{"formula": "wurtzite gallium nitride", "sg": "P6_3mc", "xc": "PET-OMAD-S (machine-learned potential)", "unit cell volume [Å³]": 45.52, "number of formula units Z": 2}
{"formula": "ScNa3O3", "sg": "Pm-3m", "xc": "DFT-LDA", "unit-cell volume (Z = 1) [Å³]": 84.92}
{"formula": "MnMgC2O6", "sg": "R-3", "xc": "DFT (PBEsol)", "unit cell volume (hexagonal axes) [Å³]": 290.5, "number of formula units Z": 3}
{"formula": "BaF2", "sg": "P-62m", "xc": "r2SCAN meta-GGA", "unit cell volume (9 atoms) [Å³]": 159.8}
{"formula": "KHO", "sg": "P21", "xc": "r2SCAN-L", "conventional cell volume (6 atoms) [Å³]": 80.86}
{"formula": "GaZn2V", "sg": "P4/mmm", "xc": "HSE12s+SOC", "unit-cell volume [Å³]": 55.83, "number of formula units Z": 1}
{"formula": "Bi3SbS2Se4", "sg": "Cm", "xc": "rev-vdW-DF2", "volume of the conventional unit cell (20 atoms) [Å³]": 550.4}
{"formula": "Ga4P3Bi", "sg": "I-42m", "xc": "GFN1-xTB (tight binding)", "volume of the unit cell [Å³]": 411.5, "number of atoms in the cell": 16, "volume per atom [Å³]": 25.72}
{"formula": "cesium hexafluoroplatinate(IV)", "sg": "Fm-3m", "xc": "r2SCAN meta-GGA", "unit cell volume (Z = 4) [Å³]": 733.7}
{"formula": "L12 PdNi3", "xc": "r2SCAN meta-GGA", "unit cell volume (Z = 1) [Å³]": 47.00}
{"formula": "ordered Ba0.5Sr0.5MgSi0.75Ge0.25", "sg": "I4mm", "xc": "DFT (PBEsol)", "cell volume V [Å³]": 634.1, "number of atoms in the cell": 24}
{"formula": "Au5CaSi2", "sg": "Immm", "xc": "r2SCAN meta-GGA", "unit cell volume (Z = 2) [Å³]": 304.6, "volume per atom [Å³]": 19.03}